DFT results

crystal  space group  method  average bond length from S to its 6 closest atoms [Å]
Cd2Pb4Sn6Te10SeS  P1  GGA-PBEsol  2.936